bilayer with LaOCl on top of ZrSeS / HSE06 with r²SCAN's spin-orbit shift / calculated bandgap of ZrSeS 1.38 eV / calculated bandgap of LaOCl 5.90 eV
SnS on PbFI / HSE06 with r²SCAN's spin-orbit shift / calculated bandgap of PbFI 2.774 eV / calculated bandgap of SnS 2.126 eV
PtTe2 on GaS / HSE06 with r²SCAN's spin-orbit shift / calculated bandgap of GaS 3.297 eV / calculated bandgap of PtTe₂ 0.646 eV
GaS on MoTeS / HSE06 with r²SCAN's spin-orbit shift / calculated bandgap of MoTeS 1.49 eV / calculated bandgap of GaS 3.30 eV